BaCa6Mg [R-3m, No. 166] by DFT (r2SCAN) → number of 5p electrons per barium atom in filled states 6.0, occupied Ba 5p band center relative to the Fermi level -14.22 eV